crystal; space group; theory; perceptual lightness L*; a* coordinate in CIELAB color space; b* value; chroma C*
MgIr6Si4; P-6m2; DFT (r2SCAN); 75; -1; 4; 4